r²SCAN predicts that BaCaAl4Se4Te4 [C222] has a volume of the unit cell of 870.5 Å³ and a number of atoms in the cell of 28. rigid-ion Morse (force field) predicts that SnSi2O6 [C222] has a volume of the unit cell (18 atoms) of 302.5 Å³. MACE-MPA-0 (machine-learned potential) gives CrMoNi8 [P4/m] a volume of the unit cell (Z = 1) of 114.3 Å³. r2SCAN+rVV10 gives Cd2ZnAs2 [I4_1/acd] a volume of the unit cell (Z = 32) of 3779 Å³. HSE predicts that Na2ZnPtO4 [P2/m] has a volume of the unit cell (Z = 1) of 87.68 Å³ and a volume per atom of 10.96 Å³. HSE gives K3Ba6Bi2SbO3 [C2/m] a volume of the unit cell of 934.8 Å³, a number of atoms in the cell of 30 and a volume per atom of 31.16 Å³. HSE gives D024 TiPd3 [P63/mmc] a volume of the unit cell of 234.9 Å³ and a number of formula units Z of 4. LAK predicts that Cs2SrZnBi2 [P-4m2] has a volume of the unit cell (6 atoms) of 269.4 Å³. GGA-PBEsol predicts that rock-salt BaTe [Fm-3m] has a volume of the unit cell (Z = 4) of 334.5 Å³. r²SCAN gives Ru2Al3 [P-3m1] a volume of the unit cell (5 atoms) of 76.61 Å³ and a volume per atom of 15.32 Å³. rigid-ion Morse (force field) predicts that Mg2Zn2SnGeO8 [C2/m] has a volume of the unit cell of 306.1 Å³ and a number of atoms in the cell of 28. r²SCAN gives ThTaN3 [Pnma] a volume of the unit cell of 262.0 Å³ and a number of formula units Z of 4. r²SCAN gives LuTc2AlC [Cmcm] a volume of the unit cell of 304.2 Å³, a number of formula units Z of 4 and a volume per atom of 15.21 Å³. PET-OMat-S (machine-learned potential) predicts that anti-bixbyite Mg3P2 has a volume of the unit cell of 1754 Å³ and a number of atoms in the cell of 80. r²SCAN predicts that Pd3Bi [Pm-3m] has a volume of the unit cell (Z = 1) of 69.08 Å³ and a volume per atom of 17.27 Å³. GGA-PBEsol gives NaYS2 [R-3m] a volume of the unit cell (hexagonal axes, 12 atoms) of 265.1 Å³.